SiGe7 (#156) / GFN1-xTB (tight binding) / unit cell volume (8 atoms): 192.1 Å³
HfTiPd4Al2 (#187) / BEEF-vdW / unit cell volume: 134.6 Å³ / number of formula units Z: 1
zinc-blende ZnSe (F-43m) / GGA-PBEsol / unit cell volume: 179.2 Å³ / number of formula units Z: 4
CaPbSe2 (R-3m) / GGA-PBE / unit cell volume (hexagonal axes, 12 atoms): 341.4 Å³
Ba3FeSn2O9 (#164) / r²SCAN / unit cell volume: 203.1 Å³ / number of formula units Z: 1 / volume per atom: 13.54 Å³
silver monoxide (#148) / r²SCAN / unit cell volume (hexagonal axes, Z = 24): 626.4 Å³ / volume per atom: 13.05 Å³
ScPd2Ge (#225) / GGA-PBEsol / unit cell volume (Z = 4): 250.6 Å³
Zn4P2S (#123) / GGA-PBE / unit cell volume (7 atoms): 126.7 Å³
CrRu2In (#166) / GGA-PBEsol (remark: not the ground state) / unit cell volume (hexagonal axes, Z = 3): 173.2 Å³
Sb3Al2P4As (R3m) / GGA-PBEsol (remark: doubtful: it relaxed to a cell whose proportions differ from the given one's by over 8%) / unit cell volume (hexagonal axes): 788.2 Å³ / number of formula units Z: 3
VCu3 (#225) / HSE / unit cell volume: 193.9 Å³ / number of formula units Z: 4 / volume per atom: 12.12 Å³
NaLaGeSe4 (#4) / r²SCAN / unit cell volume: 411.6 Å³ / number of atoms in the cell: 14 / volume per atom: 29.40 Å³
CaAuBi (#216) / r²SCAN / unit cell volume: 329.6 Å³ / number of atoms in the cell: 12 / volume per atom: 27.47 Å³
Y2ScInN4 (#65) / PET-OMat-S (machine-learned potential) / unit cell volume: 217.7 Å³ / number of atoms in the cell: 16
Sc2CoCGe (#12) / GGA-PBEsol / unit cell volume: 274.4 Å³ / number of formula units Z: 4 / volume per atom: 13.72 Å³
trilithium arsenide (#225) / r²SCAN / unit cell volume (16 atoms): 224.5 Å³